First-principles data

crystal & symmetry & system & method & result \\
\hline
Ba$_{2}$IrO$_{4}$ & I4/mmm, No. 139 & Va$_{\mathrm{Ir}}^{×}$ center, μ_Ir at the Ir-rich limit & r2SCAN meta-GGA & unrelaxed formation energy 3.87 eV; change of net moment 5 μB \\
B2 RhAl & Pm$\bar{3}$m, No. 221 & Va$_{\mathrm{Rh}}^{×}$ center, μ_Rh at the Rh-rich limit & r2SCAN meta-GGA & unrelaxed formation energy 2.40 eV; change of net moment 0.0 μB \\
BiCu3S4 & I-42m & neutral S vacancy, S-rich & r2SCAN meta-GGA & unrelaxed formation energy 1.78 eV; change of net moment 0.0 μB \\
BaCuF$_{4}$ & Cmc2$_{1}$, No. 36 & Va$_{\mathrm{Ba}}^{×}$ center, μ_Ba at the Ba-rich limit & r2SCAN meta-GGA & unrelaxed formation energy 11.64 eV \\
Sc$_{2}$C & P$\bar{3}$m1, No. 164 & Va$_{\mathrm{Sc}}^{×}$ center, μ_Sc at the Sc-rich limit & r2SCAN meta-GGA & unrelaxed formation energy 4.80 eV; change of net moment 2.1 μB \\
KNaGdTaO$_{5}$ & P4/nmm, No. 129 & Va$_{\mathrm{K}}^{×}$ center, μ_K at the K-rich limit & r2SCAN meta-GGA & unrelaxed formation energy 4.03 eV; change of net moment -1 μB \\